DFT results

Within r2SCAN, Zn3MnVN4 [P-4] (remark: the magnetic order is undecided) is found to have a total magnetization of 0.00 μB per formula unit.
Within r2SCAN, TiNi2Pd6 [C2/m] is found to have a total magnetization of 1.83 μB per formula unit.
Eu3Y(PO4)4 [Cm] was studied in r2SCAN, where its total magnetization equals 18.0 μB per formula unit.
Within PBEsol, La2Mn2Al2C [C2/m] (remark: another spin order may be lower) is found to have a total magnetization of 2.91 μB per formula unit.